HSE06, with r2SCAN's spin-orbit correction predicts that BiAgP2Se6 (R-3, #148) has a computed band gap in the photodiode of 1.67 eV.